First-principles data

With DFT (r2SCAN), we obtain for Ga₂La₄C in I4/mmm, tetragonal a ΔE_hull of 77 meV/atom, a cohesive energy Ec of 4.57 eV per atom, a D(EF) of 0.12 per eV per atom, a γ_band of 1.89 mJ/(mol K²) and a calculated density of 5.72 g/cm³. Calculations on Sn4TeSe3 in Pm with r2SCAN+rVV10 yield a ΔE_hull of 41 meV/atom, a cohesive energy Ec of 3.45 eV per atom, a D(EF) of 0.006 per eV per atom, a γ_band of 0.120 mJ/(mol K²), a calculated density of 6.15 g/cm³ and a formation energy per atom including spin-orbit coupling of -0.378 eV per atom. Calculations on Ir₄TiLa₂Ge₃ in P4̄m2, tetragonal with DFT (r2SCAN) yield a ΔE_hull of 8 meV/atom, a cohesive energy Ec of 6.18 eV per atom, a D(EF) of 0.50 per eV per atom, a γ_band of 11.7 mJ/(mol K²), a calculated density of 11.59 g/cm³ and a formation energy per atom including spin-orbit coupling of -0.901 eV per atom. With DFT (r2SCAN), we obtain for PdRa₂O₄ in I4/mmm, tetragonal a ΔE_hull of 30 meV/atom, a cohesive energy Ec of 4.48 eV per atom, a D(EF) of 0.52 per eV per atom, a γ_band of 8.61 mJ/(mol K²), a calculated density of 8.89 g/cm³ and a formation energy per atom including spin-orbit coupling of -1.862 eV per atom. With DFT (r2SCAN), we obtain for AlFe₂YC in Cmcm, orthorhombic a ΔE_hull of 97 meV/atom, a cohesive energy Ec of 5.18 eV per atom, a D(EF) of 0.34 per eV per atom, a γ_band of 4.05 mJ/(mol K²) and a calculated density of 5.54 g/cm³. Calculations on Al₂Th₂C₃ in Pnnm, orthorhombic with DFT (r2SCAN) yield a ΔE_hull of 0.0 meV/atom, a cohesive energy Ec of 6.44 eV per atom, a D(EF) of 0.06 per eV per atom, a γ_band of 0.98 mJ/(mol K²), a calculated density of 8.32 g/cm³ and a formation energy per atom including spin-orbit coupling of -0.458 eV per atom. Calculations on GaCuZrGe in P4/nmm, tetragonal with DFT (r2SCAN) yield a ΔE_hull of 70 meV/atom, a cohesive energy Ec of 4.53 eV per atom, a D(EF) of 0.49 per eV per atom, a γ_band of 4.60 mJ/(mol K²) and a calculated density of 7.46 g/cm³. With DFT (r2SCAN), we obtain for Os₆La₄O₁₉ in I23, cubic a ΔE_hull of 0.0 meV/atom, a cohesive energy Ec of 6.18 eV per atom, a D(EF) of 0.03 per eV per atom, a γ_band of 2.0 mJ/(mol K²), a calculated density of 8.97 g/cm³ and a formation energy per atom including spin-orbit coupling of -2.101 eV per atom. With DFT (r2SCAN), we obtain for GaIr₄Ca₂Si₃ in P4̄m2, tetragonal a ΔE_hull of 35 meV/atom, a cohesive energy Ec of 5.88 eV per atom, a D(EF) of 0.37 per eV per atom, a γ_band of 8.8 mJ/(mol K²), a calculated density of 9.81 g/cm³ and a formation energy per atom including spin-orbit coupling of -0.906 eV per atom. Calculations on La₂Ge₂Se in R3̄m, rhombohedral with r2SCAN+rVV10 yield a ΔE_hull of 7 meV/atom, a cohesive energy Ec of 5.25 eV per atom, a D(EF) of 0.39 per eV per atom, a γ_band of 4.60 mJ/(mol K²) and a calculated density of 6.49 g/cm³. With DFT (r2SCAN), we obtain for MgTaRu2 in P4/mmm a ΔE_hull of 0.0 meV/atom, a cohesive energy Ec of 5.96 eV per atom, a D(EF) of 0.49 per eV per atom, a γ_band of 4.68 mJ/(mol K²), a calculated density of 11.05 g/cm³ and a formation energy per atom including spin-orbit coupling of -0.400 eV per atom. With DFT (r2SCAN), we obtain for Pd₃LaSi in Imma, orthorhombic a ΔE_hull of 83 meV/atom, a cohesive energy Ec of 5.01 eV per atom, a D(EF) of 0.50 per eV per atom, a γ_band of 5.85 mJ/(mol K²) and a calculated density of 8.23 g/cm³. With DFT (r2SCAN), we obtain for Cu₄Y₂GeSi₃ in P4̄m2, tetragonal a ΔE_hull of 73 meV/atom, a cohesive energy Ec of 4.71 eV per atom, a D(EF) of 0.33 per eV per atom, a γ_band of 7.8 mJ/(mol K²) and a calculated density of 6.14 g/cm³. Calculations on Ti2VSn in Ama2 with DFT (r2SCAN) yield a ΔE_hull of 66 meV/atom, a cohesive energy Ec of 4.59 eV per atom, a D(EF) of 0.74 per eV per atom, a γ_band of 7.04 mJ/(mol K²), a calculated density of 6.35 g/cm³ and a formation energy per atom including spin-orbit coupling of -0.266 eV per atom. Calculations on Co₃Mn₂Ge in P3̄m1, trigonal with DFT (r2SCAN) yield a ΔE_hull of 19 meV/atom, a cohesive energy Ec of 4.31 eV per atom, a D(EF) of 0.45 per eV per atom, a γ_band of 6.42 mJ/(mol K²) and a calculated density of 8.66 g/cm³. With DFT (r2SCAN), we obtain for La₅Ge₃S in P6₃/mcm, hexagonal a ΔE_hull of 56 meV/atom, a cohesive energy Ec of 5.05 eV per atom, a D(EF) of 0.52 per eV per atom, a γ_band of 11.07 mJ/(mol K²) and a calculated density of 6.12 g/cm³.